Calculated properties

r²SCAN predicts that IrLi6O6Tl (R-3m, No. 166) has a modulus of rigidity (G) of 54.2 GPa, a Young's modulus of 138 GPa, a Poisson ratio of 0.28, a mass density of 6.36 g cm⁻³, a bulk modulus of 103 GPa and a universal elastic anisotropy (AU) of 0.32.
r²SCAN gives the V_Se^0 defect (site 1 of 2) in Pb6S2Se3Te (P-3m1, No. 164) (48-atom cell, chemical potentials of the pure elements) a defect formation energy of 2.5 eV.
r²SCAN gives BaMgAg2Au (Imm2) a mean net atomic charge of Ba from Bader analysis of 1.28 e, a mean net atomic charge of Mg from Bader analysis of 1.42 e, a mean net atomic charge of Ag from Bader analysis of -0.69 e and a mean net atomic charge of Au from Bader analysis of -1.33 e.
r²SCAN gives La2PdSn2 (C2/m) an enthalpy of formation of -0.9 eV/atom.
HSE gives Ge_La–Y_La in hexagonal La2O3 (remark: Ge_La–Y_La(-1) has rearranged away from the named sites; the host may rearrange around Ge_La–Y_La(-1); the host may rearrange around Ge_La–Y_La(-3)) a trap level Et − Ev (3-/-) of 4.48 eV and a trap depth Ec − Et (3-/-) of 0.83 eV.
HSE06 + SOC gives free holes in orthorhombic GeS a peak relaxation-time-normalized power factor at 300 K with S at least 100 μV K⁻¹ in absolute value of 8.7 ×10¹⁰ W/(m K² s).
r²SCAN gives Pd6Cu5Ag (Cmmm) a ratio of absorption cross-section to particle volume for a small sphere suspended in water at wavelengths of 400 to 700 nm of 21 μm²/μm³ and a ratio of absorption cross-section to particle volume for a small sphere suspended in water at wavelengths of 700 to 1350 nm of 4.9 μm²/μm³.
HSE predicts that BaSe4Te (C2/c, No. 15) has a calculated fundamental gap including spin–orbit effects of 0.00 eV.
r²SCAN+rVV10 predicts that iron borate (10-14) covered by Mn2Au(001) (remark: this method failed a lab check: work of separation) has a work of separation W_sep of 1.87 J m-2.
r²SCAN+rVV10 gives BiCe2Cs3Se6 (C2/m, No. 12) a calculated bandgap of 0.9 eV.
r²SCAN gives Ta4GeC2P (P-6m2) a mean atomic volume of 14 Å³/atom.
r²SCAN predicts that Ge4Ni3Pt (Pm, No. 6) has a Ni 3d PDOS at EF (states/eV/Ni atom) of 0.38, a Pt 5d PDOS at EF (states/eV/Pt atom) of 0.19, a Ge 4s PDOS at EF (states/eV/Ge atom) of 0.067 and a Ge 4p PDOS at EF (states/eV/Ge atom) of 0.21.
GGA-PBEsol gives GeSn3 (Fm-3m, No. 225) an enthalpy of formation of 0.1 eV/atom.
r²SCAN gives Mn3MoSc2 (C2/m, No. 12) a Sc 3d PDOS at EF (states/eV/Sc atom) of 0.84, a Mo 4d PDOS at EF (states/eV/Mo atom) of 0.70 and a Mn 3d PDOS at EF (states/eV/Mn atom) of 0.63.
MACE-MPA-0 (machine-learned potential) predicts that Ge2Ni2PdRh (P4mm, No. 99) (-0.75% axial strain in the [100] direction) has an energy difference ΔE with respect to the unstrained lattice of 0.138 meV atom⁻¹ and a σ_uniaxial (tensile > 0) of -0.440 GPa.
r²SCAN predicts that Ag2AuTe3 (Immm, No. 71) has an ε2 at 3 eV excluding the intraband (Drude) term of 14 and an ε2 at 5 eV excluding the intraband (Drude) term of 5.6.
r²SCAN+U predicts that Sr3CoNbO7 (P1) has a hull distance of 42 meV atom⁻¹ and a mass density of 5.36 g cm⁻³.
r²SCAN gives SrZnO (Pbcm) a magnetization M of 0.0 Bohr magnetons per atom.
HSE predicts that BrGaPo (Pnnm, No. 58) has a calculated direct band gap of 2.05 eV, a calculated fundamental gap including spin–orbit effects of 1.37 eV and a calculated minimum direct band gap with spin-orbit coupling of 1.37 eV.
r²SCAN gives SmNi4Sn2 (I4/mcm) a 11 component of the elastic stiffness tensor in Voigt notation of 195 GPa, a 12 component of the elastic stiffness tensor in Voigt notation of 99.8 GPa, a 13 component of the elastic stiffness tensor in Voigt notation of 106 GPa, a 33 component of the elastic stiffness tensor in Voigt notation of 211 GPa, a 44 component of the elastic stiffness tensor in Voigt notation of 58.9 GPa and a 66 component of the elastic stiffness tensor in Voigt notation of 7.6 GPa.
GGA-PBEsol gives V substituting for Ti in karrooite (MgTi2O5) (Cmcm) (1 in 12) (remark: doubtful) a calculated largest gap near EF of 2.281 eV. In experiments on undoped MgTi2O5 (pseudobrookite, Cmcm), the band gap is 3.4 eV.
r²SCAN+rVV10 gives Co4CuFePd6 (Pmm2, No. 25) a calculated bandgap of 0.0 eV.
r²SCAN gives HfMgO4Zn (Imma, No. 74) (300 K) a median mean free path (MFP) of heat-conducting phonons of 120 nm, a median group velocity of heat-carrying phonons of 3.2 km s⁻¹ and a median heat-carrier lifetime of 29 ps.
GGA-PBEsol predicts that GaZr2 (I4/mcm, No. 140) has a lowest ω_opt(Γ) (< 0 if imaginary) of 85.07 1/cm.